Calculated properties

Within r2SCAN+D3(BJ), a 2D form of lithium zinc chloride LiZnCl3 in Cmc21 (1 layer) is found to have a cleavage energy E_cl of 0.21 J/m2. Within r2SCAN+rVV10, a sheet of ScSbSe2Te in Cm (2 layers) is found to have a cleavage energy E_cl of 0.31 J/m2. A sheet of Bi2S2Te in R3m (2 layers) was studied in PET-OMAD-S+D3(BJ) (machine-learned potential), where its cleavage energy E_cl equals 0.70 J/m2. A 2D form of niobium tetrafluoride in I4/mmm (1 layer) was studied in optPBE-vdW, where its cleavage energy E_cl equals 0.44 J/m2. Within r2SCAN+D3(BJ), a sheet of ZrTiSe4 in C2/m (1 layer) is found to have a cleavage energy E_cl of 0.39 J/m2. A 2D form of zirconium tin selenide ZrSn3Se8 in P2/m (1 layer) was studied in r2SCAN+D3(BJ)-ATM, where its cleavage energy E_cl equals 0.24 J/m2. A sheet of ThNI in P4/nmm (3 layers) was studied in SevenNet-0+D3(BJ) (machine-learned potential), where its cleavage energy E_cl equals 0.33 J/m2. A 2D form of KC2N5H4O6 in P1 (2 layers) was studied in r2SCAN+rVV10, where its cleavage energy E_cl equals 0.60 J/m2. Within r2SCAN+D3(BJ), a 2D form of HfPtS3Se in Pm (2 layers) is found to have a cleavage energy E_cl of 0.39 J/m2. Within SevenNet-0+D3(BJ) (machine-learned potential), a sheet of ZrOTe in P4/nmm (1 layer) is found to have a cleavage energy E_cl of 0.66 J/m2. Within r2SCAN+D3(BJ), a sheet of BiSeBr in P3m1 (4 layers) is found to have a cleavage energy E_cl of 0.28 J/m2. Within r2SCAN+rVV10+SOC, a 2D form of hafnium tin platinum sulfide HfSnPtS6 in P312 (2 layers) is found to have a cleavage energy E_cl of 0.27 J/m2.